ZnNi2Si (331) surface [Fm-3m], no spin
functional: r²SCAN
work function Φ: 4.6 eV

CoNi3Ge4 [P21/m], (10-2) surface, no spin
functional: RPBE
work function Φ: 4.7 eV

dysprosium hexacyanocobaltate(III) (DyCo(CN)6) [P63/mmc], (11-20) facet, 2 C termination above 2 N and DyCoC2N2
functional: r²SCAN
work function Φ: 4.3 eV

Ag14Pd3Ba2 (10-11) surface [R-3m]
functional: r²SCAN
work function Φ: 3.4 eV

Ca3Pd2 [R-3], (10-10) surface, ending in Ca2Pd over Pd
functional: r²SCAN
work function Φ: 3.0 eV

BiIn2 (10-10) surface [P63/mmc], 2 In termination above InBi
functional: r2SCAN+rVV10
work function Φ: 3.9 eV

PdPt3V2 (010) surface [Cmmm], 11.4 Å film
functional: r²SCAN
remark: doubtful
work function Φ: 4.9 eV

AuNi2Y2 (010) surface [Cmmm], Y termination above Ni
functional: r²SCAN
work function Φ: 2.8 eV

AlB2-type Ga2Ba (10-11) surface, Ga termination above Ba
functional: r²SCAN
work function Φ: 2.9 eV

TiTaW2 [Imm2], (010) surface, 6.8 Å film
functional: GGA-PBEsol
work function Φ: 4.8 eV

Ir5Cr (110) surface [P4/mmm], 3.8 Å film
functional: EV93
work function Φ: 4.8 eV

Sn2Al2Ba3 (011) surface [Immm], half a layer of Ba termination above Ba and Sn
functional: r²SCAN
work function Φ: 2.1 eV

Ga3Zn3Hf (10-17) surface [R-3m]
functional: r²SCAN
work function Φ: 3.9 eV

Sn2Ni2TiSc (01-12) surface [R3m], ScTi termination above 2 Ni
functional: r²SCAN
work function Φ: 3.2 eV

YPt3B [P4mm], (101) surface, ending in YPt over B
functional: r²SCAN
work function Φ: 3.2 eV

La4Pd10In21 [C2/m], (001) surface, ending in 2 In over La
functional: r²SCAN
work function Φ: 3.8 eV

Pt4Ac4La (201) surface [C2/m]
functional: r²SCAN
work function Φ: 2.8 eV

GaFe7 (114) surface [I4/mmm]
functional: r²SCAN
work function Φ: 4.8 eV

NbYN2 (010) surface [Pnma], 6.5 Å film
functional: HSE06
work function Φ: 3.3 eV

Cu5Mg (100) surface [C2/m], 15.5 Å film
functional: HSE06
work function Φ: 4.3 eV

Ru6Li2NaO12 (10-10) surface [P-6], O termination above O and Li
functional: r²SCAN
work function Φ: 5.1 eV

TaSc2Ba3O9 (01-11) surface [P-3m1], Sc2TaO6 termination above Ba3O3
functional: r²SCAN
work function Φ: 5.9 eV

Sc5MgN6 (010) surface [C2/m], 4.7 Å film
functional: r²SCAN
work function Φ: 3.8 eV

Nb16Ba3O23 (100) surface [Cmmm], Nb7O8 termination above Nb7O8
functional: r²SCAN
work function Φ: 3.0 eV